Calculated properties

formula	space group	system	functional	remark	result
Ba$_2$RuAlO$_6$ (barium ruthenium aluminum oxide)	R$\bar{3}$m	point defect Ru$_\text{Al}^{0}$ (site 2 of 2), 40-site supercell	r²SCAN	not the ground state	calculated maximum bandgap in the neighbourhood of the Fermi energy 0.235 eV; calculated gap between the highest occupied and lowest unoccupied levels 0.073 eV
Tl$_3$NbSe$_4$ (thallium niobium selenide)	I$\bar{4}$3m	(111) surface, terminated by Se over Se, from the bulk band edges	r²SCAN+rVV10	-	E$_{vac}$ − E$_{CBM}$ 3.9 eV
NaLiLu$_2$F$_8$ (sodium lithium lutetium fluoride)	Cmcm	-	r²SCAN	-	effective electron mass in the c direction 0.56 m_0; electron effective mass along the b axis 0.60 m_0; electron effective mass m$_e$* along the a direction 0.64 m_0
Ta$_3$Zn$_2$GaC (tantalum zinc gallium carbide)	Fd$\bar{3}$m	-	r²SCAN	-	net magnetic moment μ 0.0 μB/atom
MnPt3Se8	R-3m	at 600 K	r²SCAN+rVV10	-	cutoff frequency for 50% of the phonon heat transport 47 cm^-1; cutoff frequency for 90% of the phonon heat transport 85 cm^-1
MoO$_2$Br$_2$	Cm	-	r²SCAN	-	atomic volume 28 Å3/atom
SnPt$_3$S$_8$ (tin platinum sulfide)	-	point defect Pt$_\text{S}^{0}$ (site 1 of 4) in a sheet, 36-atom supercell, elemental reference states	HSE06	-	E$_{form}$ 1.8 eV
V$_3$Ge (vanadium germanide)	Pm$\bar{3}$n	with the lattice vectors of V$_3$Sn	LDA	-	softest optical mode frequency at q = 0 (negative if unstable) 96.09 cm^-1
Cu2OCl2	Fddd	at 300 K	r²SCAN	-	a-axis κ$_{ph}$ within one 100 nm crystallite 3.2 W m-1 K-1; κ$_L$ along b in a single 100 nm grain 4.4 W m-1 K-1; κ$_L$ along c in a single 100 nm grain 1.9 W m-1 K-1
BaCuVTe$_3$ (barium copper vanadium telluride)	Cmcm	-	HSE06	-	calculated E$_g$ 0.0 eV
MgZn4S3Se2	R3m	-	r²SCAN+D3(BJ)-ATM	-	average ε$_∞$ 5.395; direction-averaged n(0) 2.323; linear birefringence (e-ray index minus o-ray index) -0.029
KAg$_2$PtF$_8$ (potassium silver platinum fluoride)	P$\bar{1}$	-	r²SCAN	-	conduction-band effective mass at 11° from [101] 47 m_0